Computed values

## beta-Ga2O3, Sn–O complex (Sn_Ga–O_i)
PBE0 results
remark: Sn_Ga–O_i(+1) is lower with its parts further apart
binding energy (energy cost of separating the pair) for Sn_Ga^{•} + O_i^{×} → (Sn_Ga–O_i)^{•}: -0.09 eV

## monoclinic HfO2 (No. 14), W–H complex (W_Hf–H_i)
r2SCAN results
remark: some electrons of W_Hf–H_i(-2) may be the host's own
binding energy (energy cost of separating the pair) for W_Hf′ + H_i′ → (W_Hf–H_i)′′: 0.12 eV

## beta-Si3N4, vacancy–O complex (V_Si–O_i)
PBE0 results
remark: v_Si–O_i(-2) can rearrange into a lower defect; v_Si–O_i can rearrange into a lower defect; v_Si can rearrange into a lower defect
binding energy (energy cost of separating the pair) for V_Si′′ + O_i^{×} → (V_Si–O_i)′′: 1.59 eV